Computed values

Formula & Symmetry & System & Theory & Result & measured \\
\hline
NpBr4 & I41/amd & +2.25% biaxial strain in the (100) plane, other dimensions held & optB86b-vdW+U+SOC & magnetization M 0.41 μ_B/atom & - \\
ZnS & P3m1 & - & r2SCAN & m_e* 0.22 mₑ & ZnS (phase not stated): electron mass = 0.28 m_e (300 K) \\
CHAgO2 & Pccn & - & r2SCAN+rVV10 shifted to the HSE06 gap & refractive index in the long-wavelength limit 1.80; optical permittivity ε_opt 3.25; n(589 nm) 1.84; double refraction at long wavelengths 0.128; Δn at 589 nm 0.139; ν_d 35 & - \\
MgTl2Pb & P4/nmm & - & r2SCAN & average volume per atom 28.2 Å^3/atom & - \\